Task: estimate the MACE-MPA-0+D3(BJ) (machine-learned potential) result for NbS$_5$Ta in Pmn2$_1$ (remark: doubtful: it relaxed to a cell whose proportions differ from the given one's by over 8%).
Answer: cell volume (Z = 2) 394.6 Å³ and volume per atom 28.18 Å³